triclinic As1 Ba1 Bi1 O5 (P-1, triclinic)
functional: r2SCAN
highest polar longitudinal frequency: 871 cm-1

trigonal Ca3 Sb2 (P-3m1, trigonal)
functional: r2SCAN and r2SCAN+rVV10
highest polar longitudinal frequency: 224 cm-1

monoclinic Fe1 Mg2 O8 Ta2 (C2/c, monoclinic)
functional: r2SCAN+U and HSE06
highest polar longitudinal frequency: 862 cm-1

monoclinic Cl1 H2 O2 Yb1 (P21/m, monoclinic)
functional: r2SCAN+rVV10 and HSE06
highest polar longitudinal frequency: 3712 cm-1

triclinic La5 O24 Y11 (P1, triclinic)
functional: r2SCAN
highest polar longitudinal frequency: 595 cm-1

cubic Ge1 O8 Sr6 (Fm-3m, cubic)
functional: r2SCAN
highest polar longitudinal frequency: 516 cm-1

epsilon-Bi2O3
functional: r2SCAN
highest polar longitudinal frequency: 606 cm-1

monoclinic Ba2 H7 O7 Tl1 (C2/c, monoclinic)
functional: r2SCAN
highest polar longitudinal frequency: 3778 cm-1

orthorhombic Ga1 Mg2 N4 Sb1 (Pmn21, orthorhombic)
functional: r2SCAN
highest polar longitudinal frequency: 762 cm-1

rhombohedral InSe
functional: r2SCAN and r2SCAN+rVV10
highest polar longitudinal frequency: 228 cm-1

Suzuki-type Li6MgBr8 (Fm-3m, cubic)
functional: r2SCAN
highest polar longitudinal frequency: 342 cm-1

triclinic Cs1 H2 In1 O8 P2 (P-1, triclinic)
functional: r2SCAN
highest polar longitudinal frequency: 3271 cm-1